{"compound": "TiHf4", "space_group": "R-3m", "method": "GGA-PBEsol", "lowest Γ-point phonon frequency excluding acoustic modes (imaginary reported as negative) [cm^-1]": -73.25}
{"compound": "Au3PS4", "space_group": "I-42m, tetragonal", "method": "GGA-PBEsol", "lowest Γ-point phonon frequency excluding acoustic modes (imaginary reported as negative) [cm^-1]": -35.39}
{"compound": "Tl2HgSiSe4", "space_group": "I-42m", "system": "+2.4% shear strain between [110] and [001]", "method": "HSE", "lowest Γ-point phonon frequency excluding acoustic modes (imaginary reported as negative) [cm^-1]": 14.40}
{"compound": "GaAlAsSb", "space_group": "Pmc2_1, orthorhombic", "system": "-0.5% biaxial strain in the (100) plane", "method": "HSE", "lowest Γ-point phonon frequency excluding acoustic modes (imaginary reported as negative) [cm^-1]": 53.14}